DFT results

r2SCAN+rVV10 gives the (101) C$_6$H$_6$CdN$_{10}$O$_2$S surface (P$\bar{1}$, triclinic) (terminated by 2 O (out of C$_2$H$_2$O$_2$N) over S (out of NS), N (out of NS), N, HN$_2$, C$_2$H$_2$N (out of C$_2$H$_2$O$_2$N) and CHN, from the bulk band edges) a surface electron affinity of 3.45 eV.

DFT-r2SCAN gives the (010) ytterbium(II) bromide surface (Pnnm, orthorhombic) (10.2 Å film) (remark: 4f levels left out) a surface electron affinity of 2.57 eV.

DFT-r2SCAN predicts that the (01$\bar{1}$2) face of Mg$_2$ScCr$_3$S$_8$ (magnesium scandium chromium sulfide) (R$\bar{3}$m, rhombohedral) (terminated by a half-occupied layer of Mg over S, from the bulk band edges) has a surface electron affinity of 4.26 eV.

DFT-HSE06 predicts that the (011) nickel chromate surface (Cmcm, orthorhombic) (terminated by 4 O over Cr, from the bulk band edges) has a surface electron affinity of 5.55 eV.

DFT-r2SCAN gives the (010) barium gallate surface (Cmc2$_1$, orthorhombic) (terminated by O over 2 Ga, from the bulk band edges) a surface electron affinity of 3.39 eV.

r2SCAN+rVV10 predicts that the (101) potassium cadmium trichloride surface (Pnma, orthorhombic) (terminated by Cl over K, from the bulk band edges) has a surface electron affinity of 3.24 eV.

DFT-HSE06 predicts that the (110) face of Ti$_2$FePtSb$_2$ (titanium iron platinum antimonide) (I$\bar{4}$2d, tetragonal) (8.5 Å film) has a surface electron affinity of 3.89 eV.

r2SCAN+rVV10 gives the (001) surface of MgCdTe2 (I-42d) (ending in Cd (out of MgCd) over 2 Te, from the bulk band edges) a surface electron affinity of 3.58 eV.

r2SCAN+U predicts that the (100) Sr$_2$Ni(PO$_4$)$_2$ surface (P2$_1$/c, monoclinic) (terminated by a half-occupied layer of Sr$_2$O$_2$ over PO, from the bulk band edges) has a surface electron affinity of 1.14 eV.

r2SCAN+rVV10 predicts that the (100) ordered GeTe$_{0.8}$S$_{0.2}$ surface (Imm2, orthorhombic) (terminated by Ge$_5$Te$_4$S over Ge$_5$Te$_4$S, from the bulk band edges) has a surface electron affinity of 4.16 eV.

HSEsol gives a slab model of the (110) surface of Bi$_3$SbS$_6$ (about 8 Å thick (on the ordered crystal's own axes), with Se for the outermost S) an electron affinity of 4.43 eV.

DFT-HSE06 predicts that the (20$\bar{1}$) yttrium oxyorthogermanate surface (C2/c, monoclinic) (terminated by O over O, from the bulk band edges) has a surface electron affinity of 1.68 eV.

DFT-HSE06 predicts that the (010) face of Pb$_3$SnTe$_4$ (lead tin telluride) (Pmn2$_1$, orthorhombic) (terminated by Te over Sn, from the bulk band edges) has a surface electron affinity of 3.52 eV.

DFT-HSE06 gives the (10$\bar{1}$0) face of BaCoO$_2$ (barium cobalt oxide) (P3$_1$21, trigonal) (terminated by a half-occupied layer of CoO over Ba, from the bulk band edges) a surface electron affinity of 0.81 eV.

DFT-HSE06 gives the (11$\bar{2}$0) BaRhTeO$_6$ surface (P312, trigonal) (5.2 Å film) a surface electron affinity of 4.65 eV.

DFT-r2SCAN gives the (001) face of Cs$_2$SrV$_4$O$_{12}$ (cesium strontium vanadium oxide) (P4/mmm, tetragonal) (terminated by a half-occupied layer of Cs$_2$Sr over 4 O, from the bulk band edges) a surface electron affinity of 2.99 eV.

DFT-HSE06 gives the (001) surface of Zr2Ni2InSb (I-42d) (ending in half a plane of Ni over Zr2InSb, from the bulk band edges) a surface electron affinity of 3.85 eV.

DFT-HSE06 predicts that the (100) ordered Zr$_{0.5}$Ti$_{0.5}$AsTe surface (Imm2, orthorhombic) (3.6 Å film) has a surface electron affinity of 4.29 eV.

DFT (LDA) gives the (010) ordered Ge$_{0.75}$Si$_{0.25}$ surface (Pmc2$_1$, orthorhombic) (6.9 Å film, hydrogen-capped) a surface electron affinity of 3.63 eV.

DFT-HSE06 gives the (101) surface of Rb7Au5O2 (Immm) (ending in Au over 2 Rb, from the bulk band edges) a surface electron affinity of 2.32 eV.

DFT-HSE06 predicts that the (011) face of parakeldyshite (Na$_2$ZrSi$_2$O$_7$) (terminated by Na over O, from the bulk band edges) has a surface electron affinity of 0.70 eV.

DFT-HSE06 predicts that the (110) Y$_4$GeO$_8$ surface (Pnma, orthorhombic) (terminated by YO over O, from the bulk band edges) has a surface electron affinity of 0.17 eV.

DFT-r2SCAN gives the (110) zircon-type NbBO$_4$ surface (terminated by 2 O over NbB, from the bulk band edges) a surface electron affinity of 5.24 eV.

DFT-HSE06 predicts that the (10$\bar{1}$) monoclinic double perovskite strontium cobalt tungstate surface (terminated by O over O and O, from the bulk band edges) has a surface electron affinity of 3.03 eV.